Simulation summary

* KLiTa₂O₆ (No. 25): GGA-PBEsol cell volume V 125.3 Å³, number of formula units Z 1